{"compound": "tetragonal Ni7GeSb2", "space_group": "I4/mmm, #139", "method": "DFT-r2SCAN", "ωp [eV]": 3.46, "√⟨v_F²⟩ [×10⁵ m/s]": 4.77, "product of resistivity and mean free path [×10⁻¹⁶ Ω m²]": 21.0, "lowest Drude plasma frequency [eV]": 3.31, "ħω_p (max) [eV]": 3.75, "ρλ product along the best axis [×10⁻¹⁶ Ω m²]": 18.2}
{"compound": "tetragonal YIn(AsO4)2", "space_group": "I-4m2, #119", "method": "DFT-r2SCAN", "atomic volume [A^3/atom]": 12.6}